First-principles data

Cr3FeCo4 [Pmm2] was studied in MEAM (force field), where its cell volume V equals 90.95 Å³ and its number of atoms in the cell equals 8.

Hf1 S8 Zr3 [Cmmm] was studied in r2SCAN meta-GGA, where its cell volume V equals 485.4 Å³ and its number of atoms in the cell equals 24.

Al3 Pt1 Ti2 [Cmmm] was studied in r2SCAN+SOC, where its cell volume V equals 183.9 Å³, its number of formula units Z equals 2 and its volume per atom equals 15.32 Å³.

Ca3 Ge4 Zn2 [C2/m] was studied in r2SCAN+D3(BJ), where its cell volume V equals 372.5 Å³, its number of atoms in the cell equals 18 and its volume per atom equals 20.70 Å³.